DFT results

orthorhombic VNi₅ (No. 65) by PBEsol+DMFT -> electronic heat capacity coefficient γ 19.368 mJ/(mol K²)
orthorhombic Ti₅Ir (No. 65) by PBEsol+DMFT -> electronic heat capacity coefficient γ 26.400 mJ/(mol K²)
tetragonal TiCo₄Al₃ (No. 139) by PBEsol+DMFT -> electronic heat capacity coefficient γ 26.592 mJ/(mol K²)
tetragonal Ba₂RuRhSi₂ (No. 115) by PBEsol+DMFT -> electronic heat capacity coefficient γ 9.456 mJ/(mol K²)
tetragonal NbMo₂O₆ (No. 136), (100) plane strained biaxially by -3% by PBEsol+DMFT -> electronic heat capacity coefficient γ 8.613 mJ/(mol K²)
orthorhombic Nb₃Au (No. 65) by PBEsol+DMFT -> electronic heat capacity coefficient γ 7.600 mJ/(mol K²); vs measured: Nb3Au (A15, Pm-3n): Sommerfeld coefficient 22.84 mJ/(mol K²)
rhombohedral Pt₂NiCuAl₂ (No. 160), [11̄00], [112̄0] shear strain component = +6.75% by PBEsol+DMFT -> electronic heat capacity coefficient γ 11.376 mJ/(mol K²)
B2 VRu (Pm-3m), at 8 GPa by PBEsol+DMFT -> electronic heat capacity coefficient γ 9.428 mJ/(mol K²)